| Crystal | Symmetry | Functional | Result |
|---|---|---|---|
| monoclinic Ru2O5 | C2/m, no. 12 | r2SCAN meta-GGA | net magnetization 0.00 μ_B/atom |
| monoclinic Cs2Cu2CdBr6 | C2/m, no. 12 | r²SCAN+rVV10 | hole effective mass along the b axis 0.97 m_e; hole effective mass at 2° from [10−1] 3.3 m_e; hole effective mass mh* at 22° from the (001) normal 14 m_e |